First-principles data

[r2SCAN+rVV10] Sr3Pt4Sb4 (Immm): absorption cross section per particle volume (C_abs/V) for a small sphere immersed in water, 400 to 700 nm = 19 μm²/μm³, absorption cross section per particle volume (C_abs/V) for a small sphere immersed in water, 700 to 1350 nm = 10 μm²/μm³
[HSE06] MgH10As4O16 (#2): calculated VBM–CBM gap = 6.02 eV
[evGW@r2SCAN] SnWO5 (C2), +1% uniaxial strain along [010]: calculated lowest direct bandgap = 4.850 eV
[r2SCAN+rVV10] CaLaPS (10-17) surface (#160), outermost layer half a layer of S, subsurface La, from the bulk band edges: surface electron affinity χ = 3.39 eV
[r2SCAN] Sr2Au3Sn (#44), Sn-119 Mossbauer data: δ_IS (Sn, rel. to CaSnO3 or SnO2) = 2.01 mm/s, nuclear quadrupole splitting of Sn = -0.42 mm/s, principal EFG component V_zz at the Sn site = 5.06 ×10²¹ V/m², (V_xx − V_yy)/V_zz at the Sn site = 0.00
[r2SCAN+rVV10] C8H11N5O4 (#2): energy separation ΔE to the next valence band = 0.00 eV
[r2SCAN] Sc2Zr2FeRuCo2 (I4mm), -1.2% biaxial strain in the (001) plane: cell volume per atom = 15.6 Å³ per atom
[PET-MAD-S 1.6 (machine-learned potential)] LiNaMoO4 (I-4): cell volume per atom = 15.9 Å³ per atom
[r2SCAN shifted to the HSE06 gap] KNiAu3(CN)6 (#149): long-wavelength limit of the optical refractive index n_∞ = 1.96, high-frequency dielectric constant ε_∞ = 3.86, RI at 589 nm = 2.07, long-wavelength refractive-index anisotropy = 0.090, birefringence Δn at 589 nm = 0.031, ν_d = 9.9
[r2SCAN] Nb3AlC (Cmcm): ΔE_f = -0.52 eV atom⁻¹
[LDA] BaRhCu2 (R3m), (11-20) surface, 6.4 Å film (remark: doubtful: it includes the strain energy of another functional's geometry): specific surface energy = 1.38 J m⁻²
[r2SCAN+rVV10 shifted to the HSE06 gap] Y2ZrS5 (Cmcm): calculated excess of the optical onset over the energy gap = 0.20 eV, direct absorption onset at α = 10 μm⁻¹ = 3.29 eV, direct absorption coefficient at 589 nm = 0.00 per μm, ideal solar conversion efficiency of a 0.5 micron thick PV cell without phonon-assisted absorption = 7.4 %